First-principles data

DFT-r2SCAN run on BaVO6As in P21/c finished: one-dimensional r.m.s. amplitude of vibration of barium atoms at 0 K = 0.039 angstrom, one-dimensional r.m.s. amplitude of vibration of vanadium atoms at 0 K = 0.040 angstrom, one-dimensional r.m.s. amplitude of vibration of arsenic atoms at 0 K = 0.037 angstrom, one-dimensional r.m.s. amplitude of vibration of oxygen atoms at 0 K = 0.062 angstrom
r2SCAN+rVV10 run on Rb4SiTe4 in P42/nmc finished: one-dimensional r.m.s. amplitude of vibration of rubidium atoms at 0 K = 0.058 angstrom, one-dimensional r.m.s. amplitude of vibration of silicon atoms at 0 K = 0.053 angstrom, one-dimensional r.m.s. amplitude of vibration of tellurium atoms at 0 K = 0.049 angstrom
DFT-r2SCAN run on half-Heusler PbPdZr finished: one-dimensional r.m.s. amplitude of vibration of zirconium atoms at 0 K = 0.036 angstrom, one-dimensional r.m.s. amplitude of vibration of palladium atoms at 0 K = 0.035 angstrom, one-dimensional r.m.s. amplitude of vibration of lead atoms at 0 K = 0.031 angstrom
DFT-r2SCAN run on Pd2Nb in Immm finished: one-dimensional r.m.s. amplitude of vibration of niobium atoms at 0 K = 0.035 angstrom, one-dimensional r.m.s. amplitude of vibration of palladium atoms at 0 K = 0.035 angstrom
DFT-r2SCAN run on TaLi5O5 in C2/c finished: one-dimensional r.m.s. amplitude of vibration of lithium atoms at 0 K = 0.082 angstrom, one-dimensional r.m.s. amplitude of vibration of tantalum atoms at 0 K = 0.028 angstrom, one-dimensional r.m.s. amplitude of vibration of oxygen atoms at 0 K = 0.059 angstrom
DFT-r2SCAN run on CaBiF6 in R-3 finished: one-dimensional r.m.s. amplitude of vibration of calcium atoms at 0 K = 0.052 angstrom, one-dimensional r.m.s. amplitude of vibration of bismuth atoms at 0 K = 0.037 angstrom, one-dimensional r.m.s. amplitude of vibration of fluorine atoms at 0 K = 0.079 angstrom
r2SCAN+U run on MoUO5 in Pcca finished: one-dimensional r.m.s. amplitude of vibration of uranium atoms at 0 K = 0.025 angstrom, one-dimensional r.m.s. amplitude of vibration of molybdenum atoms at 0 K = 0.032 angstrom, one-dimensional r.m.s. amplitude of vibration of oxygen atoms at 0 K = 0.061 angstrom
DFT-r2SCAN run on BaSi2O5 in Pnma finished: one-dimensional r.m.s. amplitude of vibration of barium atoms at 0 K = 0.038 angstrom, one-dimensional r.m.s. amplitude of vibration of silicon atoms at 0 K = 0.043 angstrom, one-dimensional r.m.s. amplitude of vibration of oxygen atoms at 0 K = 0.061 angstrom
r2SCAN+U run on CoPdTeO6 in P-31c finished: one-dimensional r.m.s. amplitude of vibration of cobalt atoms at 0 K = 0.042 angstrom, one-dimensional r.m.s. amplitude of vibration of palladium atoms at 0 K = 0.029 angstrom, one-dimensional r.m.s. amplitude of vibration of tellurium atoms at 0 K = 0.028 angstrom, one-dimensional r.m.s. amplitude of vibration of oxygen atoms at 0 K = 0.052 angstrom
DFT-r2SCAN run on LaSnSbO6 in P312 finished: one-dimensional r.m.s. amplitude of vibration of lanthanum atoms at 0 K = 0.035 angstrom, one-dimensional r.m.s. amplitude of vibration of tin atoms at 0 K = 0.031 angstrom, one-dimensional r.m.s. amplitude of vibration of antimony atoms at 0 K = 0.030 angstrom, one-dimensional r.m.s. amplitude of vibration of oxygen atoms at 0 K = 0.056 angstrom
r2SCAN+rVV10 run on AlBS3 in Cmc21 finished: one-dimensional r.m.s. amplitude of vibration of aluminum atoms at 0 K = 0.050 angstrom, one-dimensional r.m.s. amplitude of vibration of boron atoms at 0 K = 0.059 angstrom, one-dimensional r.m.s. amplitude of vibration of sulfur atoms at 0 K = 0.048 angstrom
DFT-r2SCAN run on MgHgS2 in P3m1 finished: one-dimensional r.m.s. amplitude of vibration of magnesium atoms at 0 K = 0.061 angstrom, one-dimensional r.m.s. amplitude of vibration of mercury atoms at 0 K = 0.047 angstrom, one-dimensional r.m.s. amplitude of vibration of sulfur atoms at 0 K = 0.055 angstrom
r2SCAN+U run on K2Mn(SO4)2·2H2O in P-1 finished: one-dimensional r.m.s. amplitude of vibration of potassium atoms at 0 K = 0.064 angstrom, one-dimensional r.m.s. amplitude of vibration of manganese atoms at 0 K = 0.048 angstrom, one-dimensional r.m.s. amplitude of vibration of hydrogen atoms at 0 K = 0.142 angstrom, one-dimensional r.m.s. amplitude of vibration of sulfur atoms at 0 K = 0.046 angstrom, one-dimensional r.m.s. amplitude of vibration of oxygen atoms at 0 K = 0.068 angstrom
r2SCAN+rVV10 run on K2HI in Pnma finished: one-dimensional r.m.s. amplitude of vibration of potassium atoms at 0 K = 0.070 angstrom, one-dimensional r.m.s. amplitude of vibration of hydrogen atoms at 0 K = 0.169 angstrom, one-dimensional r.m.s. amplitude of vibration of iodine atoms at 0 K = 0.053 angstrom
DFT-r2SCAN run on alpha-MoNa2O4 finished: one-dimensional r.m.s. amplitude of vibration of sodium atoms at 0 K = 0.064 angstrom, one-dimensional r.m.s. amplitude of vibration of molybdenum atoms at 0 K = 0.036 angstrom, one-dimensional r.m.s. amplitude of vibration of oxygen atoms at 0 K = 0.062 angstrom
DFT-r2SCAN run on Na3BN2 in P21/c finished: one-dimensional r.m.s. amplitude of vibration of sodium atoms at 0 K = 0.066 angstrom, one-dimensional r.m.s. amplitude of vibration of boron atoms at 0 K = 0.060 angstrom, one-dimensional r.m.s. amplitude of vibration of nitrogen atoms at 0 K = 0.066 angstrom
DFT-r2SCAN run on MgCsH3 in R-3m finished: one-dimensional r.m.s. amplitude of vibration of cesium atoms at 0 K = 0.046 angstrom, one-dimensional r.m.s. amplitude of vibration of magnesium atoms at 0 K = 0.060 angstrom, one-dimensional r.m.s. amplitude of vibration of hydrogen atoms at 0 K = 0.149 angstrom
DFT-r2SCAN run on MgSiF6 in R-3 finished: one-dimensional r.m.s. amplitude of vibration of magnesium atoms at 0 K = 0.050 angstrom, one-dimensional r.m.s. amplitude of vibration of silicon atoms at 0 K = 0.041 angstrom, one-dimensional r.m.s. amplitude of vibration of fluorine atoms at 0 K = 0.060 angstrom
DFT-r2SCAN run on Cu3CaO4 in Pm-3n finished: one-dimensional r.m.s. amplitude of vibration of calcium atoms at 0 K = 0.043 angstrom, one-dimensional r.m.s. amplitude of vibration of copper atoms at 0 K = 0.038 angstrom, one-dimensional r.m.s. amplitude of vibration of oxygen atoms at 0 K = 0.054 angstrom
DFT-r2SCAN run on SnS2 in Fd-3m finished: one-dimensional r.m.s. amplitude of vibration of tin atoms at 0 K = 0.038 angstrom, one-dimensional r.m.s. amplitude of vibration of sulfur atoms at 0 K = 0.051 angstrom
DFT-r2SCAN run on UO2Cl2 in Pnma finished: one-dimensional r.m.s. amplitude of vibration of uranium atoms at 0 K = 0.032 angstrom, one-dimensional r.m.s. amplitude of vibration of oxygen atoms at 0 K = 0.069 angstrom, one-dimensional r.m.s. amplitude of vibration of chlorine atoms at 0 K = 0.062 angstrom
r2SCAN+U run on CuCr3P4O16 in Pm finished: one-dimensional r.m.s. amplitude of vibration of copper atoms at 0 K = 0.039 angstrom, one-dimensional r.m.s. amplitude of vibration of chromium atoms at 0 K = 0.037 angstrom, one-dimensional r.m.s. amplitude of vibration of phosphorus atoms at 0 K = 0.039 angstrom, one-dimensional r.m.s. amplitude of vibration of oxygen atoms at 0 K = 0.054 angstrom
DFT-r2SCAN run on CrB-type NiB finished: one-dimensional r.m.s. amplitude of vibration of nickel atoms at 0 K = 0.039 angstrom, one-dimensional r.m.s. amplitude of vibration of boron atoms at 0 K = 0.055 angstrom
DFT-r2SCAN run on CoFeAs in P-62m finished: one-dimensional r.m.s. amplitude of vibration of iron atoms at 0 K = 0.046 angstrom, one-dimensional r.m.s. amplitude of vibration of cobalt atoms at 0 K = 0.040 angstrom, one-dimensional r.m.s. amplitude of vibration of arsenic atoms at 0 K = 0.037 angstrom